DFT results

formula & space group & theory & result \\
\hline
half-Heusler ZrNiGe & F-43m & r²SCAN shifted to the HSE06 gap & direct absorption coefficient at 589 nm 46 per μm; limiting efficiency of a 0.5-micrometre-thick solar cell based on the direct absorption spectrum 15.2 % \\
Cs2KTlBr6 & Fm-3m & r²SCAN+rVV10 shifted to the HSE06 gap & direct absorption coefficient at 589 nm 0.00 per μm; limiting efficiency of a 0.5-micrometre-thick solar cell based on the direct absorption spectrum 4.6 % \\
Bi2MgSe4 & Fd-3m & r²SCAN+rVV10 shifted to the HSE06 gap & direct absorption coefficient at 589 nm 0.00 per μm; limiting efficiency of a 0.5-micrometre-thick solar cell based on the direct absorption spectrum 9.9 % \\
Si3As4 & P-43m & r²SCAN shifted to the HSE06 gap & direct absorption coefficient at 589 nm 12 per μm; limiting efficiency of a 0.5-micrometre-thick solar cell based on the direct absorption spectrum 22.5 % \\
CuAl5Te8 & F-43m & r²SCAN+rVV10 shifted to the HSE06 gap & direct absorption coefficient at 589 nm 6.3 per μm; limiting efficiency of a 0.5-micrometre-thick solar cell based on the direct absorption spectrum 22.4 % \\
Cs8Au3Br4 & C2/m & r²SCAN+rVV10 shifted to the HSE06 gap & direct absorption coefficient at 589 nm 1.7 per μm \\
Rb4NaPu3O12 & Im-3m & r²SCAN shifted to the HSE06 gap & direct absorption coefficient at 589 nm 0.00 per μm; limiting efficiency of a 0.5-micrometre-thick solar cell based on the direct absorption spectrum 9.6 % \\
MgHg3Te4 & P-43m & r²SCAN shifted to the HSE06 gap + SOC & direct absorption coefficient at 589 nm 15 per μm; limiting efficiency of a 0.5-micrometre-thick solar cell based on the direct absorption spectrum 15.1 % \\